DFT results

Q: What does r²SCAN+rVV10 shifted to the HSE06 gap give for KBa3NpS6 [R-3c]?
A: The n(0) is 2.32, the optical dielectric constant is 5.38, the RI at 589 nm is 2.56, the birefringence in the long-wavelength limit is 0.079, the Δn(589 nm) is 0.079 and the photon energy hν at the 1 per micron onset of direct absorption is 1.91 eV.

Q: What does r²SCAN+rVV10 give for rock-salt rubidium chloride?
A: The Rb-projected ⟨ωph⟩ is 76 cm^-1 and the Cl-projected ⟨ωph⟩ is 119 cm^-1.